{"formula": "Y2CoNi", "sg": "Amm2", "xc": "r2SCAN", "elastic constant (C11) [GPa]": 114, "elastic constant (C12) [GPa]": 57.6, "elastic constant (C13) [GPa]": 53.0, "elastic constant (C22) [GPa]": 104, "elastic constant (C23) [GPa]": 54.6, "elastic constant (C33) [GPa]": 74.6}
{"formula": "Ag2In2SeS3", "sg": "Pm", "xc": "PBEsol", "density of states within about 0.4 eV of the Fermi level [states/eV per atom]": 0.078, "shear modulus (Hill average) [GPa]": 13.22, "Young's modulus (Hill average) [GPa]": 36.74, "highest zone-centre vibration of the computed cell [cm⁻¹]": 344.0, "energy of mixing from AgInS2 and AgInSe2 in the Pmn21 structure [meV/atom]": -0.986, "Poisson's ratio (Hill average)": 0.389}